Nb$_{2}$BeGe (P2$_{1}$/m)
functional: DFT (r2SCAN)
average atomic basin volume of niobium from Bader analysis: 16.0 Å^3
average atomic basin volume of beryllium from Bader analysis: 6.5 Å^3
average atomic basin volume of germanium from Bader analysis: 20.4 Å^3

Mg$_{2}$Hg$_{2}$SF$_{6}$ (Fd$\bar{3}$m)
functional: DFT (r2SCAN)
average atomic basin volume of magnesium from Bader analysis: 4.6 Å^3
average atomic basin volume of mercury from Bader analysis: 19.1 Å^3
average atomic basin volume of sulfur from Bader analysis: 19.2 Å^3
average atomic basin volume of fluorine from Bader analysis: 14.5 Å^3

Ba2MgZrS5 (Cmc21)
functional: r2SCAN+rVV10
average atomic basin volume of barium from Bader analysis: 25.8 Å^3
average atomic basin volume of magnesium from Bader analysis: 6.2 Å^3
average atomic basin volume of zirconium from Bader analysis: 13.0 Å^3
average atomic basin volume of sulfur from Bader analysis: 31.4 Å^3

LaCrSnO6 (P-31c)
functional: r2SCAN+U
average atomic basin volume of lanthanum from Bader analysis: 19.3 Å^3
average atomic basin volume of chromium from Bader analysis: 6.3 Å^3
average atomic basin volume of tin from Bader analysis: 9.9 Å^3
average atomic basin volume of oxygen from Bader analysis: 14.1 Å^3